First-principles data

crystal	space group	theory	result
Sc2SbSe	P4/mmm	TM	volume of the unit cell 90.35 Å³; number of atoms in the cell 4
MoF5	#57	r2SCAN+U+rVV10	volume of the unit cell (24 atoms) 348.5 Å³
NaCu3ZrS4	P-43m	r2SCAN meta-GGA	volume of the unit cell (Z = 1) 190.1 Å³; volume per atom 21.12 Å³
rhombohedral KNbO3	R3m	PET-OMAD-S+D3(BJ) (machine-learned potential)	volume of the unit cell (hexagonal axes, Z = 3) 188.6 Å³; volume per atom 12.57 Å³